Calculated properties

Compound & Symmetry & Case & Functional & Result \\
\hline
MgBeTe2 & I-42d & - & r2SCAN+rVV10 & volume 28 Å³ per atom \\
Cr2RhIr & Cmmm & - & DFT (r2SCAN) & volume 14 Å³ per atom \\
Rb2K2AgAuP2 & Pm & biaxially strained by -0.75% in the (010) plane & WC & computed E_gap 1.0 eV \\
TaPdSi & P-62m & - & MACE-MPA-0 (machine-learned potential) & shear modulus (VRH average) 88.00 GPa; Hill Young's modulus EH 231.6 GPa; single-crystal elastic constant C11 285.1 GPa; single-crystal elastic constant C12 138.7 GPa; single-crystal elastic constant C13 187.7 GPa; single-crystal elastic constant C33 304.8 GPa \\